Simulation summary

## orthorhombic Sn3SbF9 in Pbcm
r²SCAN results
remark: without LO-TO splitting
top zone-centre optical mode: 568 1/cm

## tetragonal CsKNa2Te2 in P4mm, (110) biaxial strain, ε_∥ = +2.4%, ε_⊥ = 0
PET-OMat-S (machine-learned potential) results
remark: without LO-TO splitting
top zone-centre optical mode: 165 1/cm

## tetragonal RhPt5Ni4 in P4/mmm
PBEsol results
remark: without LO-TO splitting
top zone-centre optical mode: 248 1/cm

## cubic SrMg4Sc in F-43m, uniaxial [110] strain of +1.6%
HSE06 results
remark: without LO-TO splitting
top zone-centre optical mode: 315 1/cm

## orthorhombic Co4HfNbSi4 in Cmmm, ε = +2.4% along [100], all other strain components zero
r²SCAN results
remark: without LO-TO splitting
top zone-centre optical mode: 531 1/cm

## cubic WRu2Zn in Fm-3m, at a pressure of 2.5 GPa
vdW-DF3-opt1 results
remark: without LO-TO splitting
top zone-centre optical mode: 247 1/cm

## Ga4N3As in P3m1
PET-MAD-S 1.6 (machine-learned potential) results
remark: without LO-TO splitting
top zone-centre optical mode: 660 1/cm

## (NH4)2CuCl4·2H2O in P42/mnm
r²SCAN+rVV10 results
remark: has imaginary modes; without LO-TO splitting
top zone-centre optical mode: 3381 1/cm

## HfZr3N in Pm-3m
MACE-MPA-0 (machine-learned potential) results
remark: without LO-TO splitting
top zone-centre optical mode: 446 1/cm

## monoclinic Sb3GaS4Te2 in Cm
PET-OMAD-S (machine-learned potential) results
remark: without LO-TO splitting
top zone-centre optical mode: 352 1/cm

## orthorhombic SrCa3S4 in Cmmm
PET-OMat-S (machine-learned potential) results
remark: without LO-TO splitting
top zone-centre optical mode: 265 1/cm

## trigonal MgMn5Te6 in P3m1
SevenNet-0 (machine-learned potential) results
remark: without LO-TO splitting
top zone-centre optical mode: 245 1/cm